First-principles data

- LiMn2O3 (C2/c): PBEsol (remark: not the ground state) unit cell volume 443.9 Å³, number of formula units Z 8, volume per atom 9.247 Å³